DFT results

- FeKSe2 in C2/c: r²SCAN site-averaged Fe spin moment (incl. induced contributions) 4.09 μB
- Al4Co3Fe in P4/mmm: r²SCAN (remark: The state that began with all its spins parallel has moments of quite other sizes and reversed spins on Co2, and lies 17 meV per spin above this order in r2SCAN, which is far more than spins in those directions do in the model. So its spins don't follow the model, and none of these values can be relied on) site-averaged Fe spin moment (incl. induced contributions) 2.11 μB
- LaCa6Sr in C2/m: r²SCAN site-averaged La spin moment (incl. induced contributions) 2.73 μB
- CoPdF6 in R-3: r2SCAN+U site-averaged Co spin moment (incl. induced contributions) 3 μB